DFT results

When Ir$_3$TaTi$_2$ (No. 51) is calculated with r2SCAN meta-GGA, the CIELAB lightness is 78, the CIELAB a* is 2, the b* value is -1 and the metric chroma C*$_{ab}$ is 2.
When MoCsCl$_6$ (No. 160) is calculated with r2SCAN+U+rVV10, the spin splitting between the valence band edges is 0.44 eV and the onset of opposite-spin states above the bottom of the conduction band is 0.70 eV.
We ran r2SCAN meta-GGA on ZnPtPdSr$_2$ (No. 44) and found that its optical reflectivity R at 450 nm is 41 %, its optical reflectivity R at 550 nm is 46 %, its optical reflectivity R at 633 nm is 43 % and its optical reflectivity R at 650 nm is 46 %.
When the gallium self-interstitial in chalcopyrite GaAgS$_2$ (No. 122) (Δμ at the growth limit of lowest defect ΔH$_f$) is calculated with r2SCAN with HSE06 band edges (remark: further charges may be stable), the charge-state +2 formation energy (E$_F$ at the VB maximum) is 0.63 eV, the charge-state +1 formation energy (E$_F$ at the VB maximum) is 1.17 eV and the charge-state 0 formation energy (E$_F$ at the VB maximum) is 3.39 eV.